rhombohedral Cs$_{4}$U$_{3}$PuS$_{8}$ [R$\bar{3}$m, no. 166]; r2SCAN+rVV10; saturation magnetization 0.34 T; P(E$_{F}$) 100 %